At the r²SCAN level, Pd2Mg3Y2 (space group C2/m) shows a volume of 21.8 Å³ per atom. At the r²SCAN+rVV10 shifted to the HSE06 gap level, ReFr2Cl6 (space group Fm-3m) shows a refractive index at long wavelengths of 1.84, an electronic permittivity of 3.39, a refractive index at 589 nm of 1.89, a Abbe number of 24, an onset of direct absorption at 1 per μm of 3.23 eV and a computed onset above band gap of 0.21 eV. At the r²SCAN with HSE06 band edges level, Pr_Cd in BeCd2O3 (space group Cmc2_1) (remark: further charges may be stable; 4f levels left out) shows a transition level above valence band (+1/0) of 2.12 eV and a transition level below conduction band (+1/0) of 0.03 eV. At the HSE level, Ga2Se3 (space group P61) (+1% biaxial strain in the (10-10) plane) shows a computed band gap of 1.91 eV. Experimentally, unstrained Ga2Se3 (β, Cc) has a band gap of 2.04 eV (77 K, indirect, electroabsorption). At the r²SCAN level, Hf2ScB6 (space group P6/mmm) shows a lattice constant a of 5.435 Å, a lattice constant c of 3.486 Å, a density of 8.693 g/cm³ and a mean distance to the nearest neighbour of 2.046 Å. According to AM05, LiNiAs (space group F-43m) has a density of states within about 0.2 eV of the Fermi level of 0.566 states/eV per atom and a mean Fermi velocity of 6.526 10⁵ m/s. At the HSE level, HfTiSe4 (space group Pmn21) (on the lattice of HfTiS4) shows a density of states within about 0.4 eV of the Fermi level of 0.111 states/eV per atom. At the r²SCAN level, discandium carbide (space group P6_3/mmc) shows a volume of 18.0 Å³ per atom. According to r²SCAN+rVV10, Fm-3m CaF2(110) on I-42d CaGeN2(110) has a work of separation of 1.19 J/m², a shortest distance across of 2.02 Å and an interface dipole of -0.889 eV. According to HISS, In2CuPd (space group P4/mmm) has a computed band gap of 0.00 eV. According to GGA-PBEsol, FeCr3Mo2 (space group R-3m) (under uniaxial strain of +3% in the [11-20] direction) has a lowest optical phonon at the zone centre (negative if imaginary) of 119.3 cm⁻¹. According to r²SCAN, Zr6GeAs3P2 (space group C2/m) (remark: metallic, and in good metals electrons carry most of the heat) has a bulk over shear modulus of 1.74, a longitudinal sound speed of 5.97 km/s, a transverse sound speed of 3.41 km/s, a mean sound speed of 3.79 km/s, a Debye temperature of 417 K and a minimum lattice thermal conductivity of 0.97 W/(m K). At the SevenNet-l3i5 (machine-learned potential) level, Y2CsH7 (space group Cmmm) shows a shear modulus (Hill average) of 10.86 GPa, a Young's modulus (Hill average) of 29.21 GPa, a Poisson's ratio (Hill average) of 0.345, a longitudinal speed of sound in a polycrystal of 3.812 km/s, a transverse speed of sound in a polycrystal of 1.856 km/s and an elastic Debye temperature of 242.7 K. According to r²SCAN, TaHf2Sc3N6 (space group C2/m) has a states at Fermi level with spin-orbit coupling of 0.27 per eV per atom and a cohesive energy with spin-orbit coupling of 7.00 eV/atom. At the GGA-PBEsol level, BiAgNa2S4 (space group P-42c) (ordering with P-4 symmetry, 67% of pairs unlike) shows a volume of 26.9 Å³ per atom. According to r²SCAN, AuCu4Pd7 (space group P-3m1) has a mean Bader basin volume (Pd) of 15.4 Å³, a mean Bader basin volume (Cu) of 11.3 Å³ and a mean Bader basin volume (Au) of 17.0 Å³. At the r²SCAN+U level, VOF (space group P21) shows an isochoric specific heat at 298 K of 0.673 J/(g K). According to r²SCAN+rVV10 with HSE06 band edges, As on S's site in NbS4 (space group C2/c) (site 8f at 0.25 0.44 0.56, in the growth that favours it most) has a formation energy with Fermi level in mid gap of 1.30 eV. At the r²SCAN level, rubidium hydrosulfide (space group I4/m) (keeping the CsHS lattice) shows a lowest optical phonon at the zone centre (negative if imaginary) of 26.91 cm⁻¹, a mean electronic relative permittivity of 2.860, a long-wavelength refractive index (mean over directions) of 1.691 and a birefringence (extraordinary less ordinary index) of -0.023. According to r²SCAN, Pd5ZrSc2 (space group Pbam) has a volume of 17.1 Å³ per atom. According to GGA-PBEsol, double perovskite barium manganese tungstate (temperature: 300) (remark: without scattering by spins) has a lattice thermal conductivity in its best direction at 300 K by the Boltzmann equation in PBEsol of 2.56 W/(m K), a mean lattice thermal conductivity with one isotope of each element at 300 K by the Boltzmann equation in PBEsol of 2.56 W/(m K), a lattice thermal conductivity along a at 300 K by the Boltzmann equation in PBEsol of 2.56 W/(m K), a lattice thermal conductivity along b at 300 K by the Boltzmann equation in PBEsol of 2.56 W/(m K) and a lattice thermal conductivity along c at 300 K by the Boltzmann equation in PBEsol of 2.56 W/(m K). According to GGA-PBEsol, AlB2-type tantalum diboride (space group P6/mmm) has an electrons' mean free path at 300 K of 6.629 nm. According to r²SCAN + spin-orbit coupling, electrons in BiNaRb2F6 (space group Fm-3m) has a Seebeck coefficient at 300 K (doping 1e+18 per cm³) of -677 μV/K, a Seebeck coefficient at 300 K (doping 1e+19 per cm³) of -479 μV/K, a Seebeck coefficient at 300 K (doping 1e+20 per cm³) of -285 μV/K and a Seebeck coefficient at 300 K (doping 1e+21 per cm³) of -118 μV/K. At the r²SCAN with HSE06 band edges level, Si_Al in ordered In0.5Al0.5N (space group Pmc2_1) (remark: further charges may be stable) shows a transition level above valence band (+1/0) of 2.48 eV and a transition level below conduction band (+1/0) of 0.03 eV.